formula, symmetry, theory, harmonic heat capacity at 298 K by a learned potential [J/(mol K)]
MgTi4N5, Immm, "a learned potential, harmonic, at constant volume, without any electrons' part, on a structure that the potential relaxed and DFT didn't", 178